CdLa₅S₈ (No. 82) by r²SCAN+SOC -> volume of the conventional unit cell 671.3 Å³, number of formula units Z 2, volume per atom 23.97 Å³
CsAlSe₂ (No. 15) by DFT-r2SCAN -> unit cell volume (Z = 4) 557.0 Å³
WMoN₂ (No. 25) by DFT (LDA) -> unit cell volume 39.55 Å³, number of formula units Z 1
FrRb2Ag3As2 (R-3m) by DFT-r2SCAN -> volume of the conventional unit cell (hexagonal axes) 750.4 Å³, number of formula units Z 3
Ba4PrBiSe4 (I4/mmm) by DFT-PBE -> cell volume 729.8 Å³, number of atoms in the cell 20
SrSCl (No. 12) by r²SCAN+U -> unit cell volume 324.1 Å³, number of atoms in the cell 12
Tm₃Al₄ (No. 63) by DFT-r2SCAN -> volume of the unit cell 628.6 Å³, number of formula units Z 4
holmium orthoferrite (HoFeO₃) by DFT-r2SCAN -> conventional cell volume (Z = 4) 221.2 Å³
Hf2TaMoSi2 (Pmc21) by DFT-r2SCAN -> volume of the conventional unit cell (Z = 2) 203.4 Å³, volume per atom 16.95 Å³
Ba₂SrPbPt₂O₆ (No. 8) by DFT-r2SCAN -> unit cell volume 399.2 Å³, number of atoms in the cell 24
FrMn₂F₆ (No. 227) by r²SCAN+U -> unit cell volume 1200 Å³, number of formula units Z 8, volume per atom 16.67 Å³
CuZn2O3 (Cm) by RPBE (remark: doubtful) -> volume of the conventional unit cell (24 atoms) 304.9 Å³
In₂GaSb₃ (No. 156) by DFT-PBEsol -> unit cell volume (6 atoms) 195.8 Å³
NiO (R-3m) by DFT-PBEsol -> unit-cell volume (hexagonal axes) 52.42 Å³, number of atoms in the cell 6
NbPtSe₂Te₂ (No. 10) by SevenNet-l3i5 (machine-learned potential) -> cell volume (6 atoms) 159.7 Å³
Rb₂AgI₃ (No. 164) by MACE-MPA-0 (machine-learned potential) -> conventional cell volume (Z = 1) 254.4 Å³, volume per atom 42.40 Å³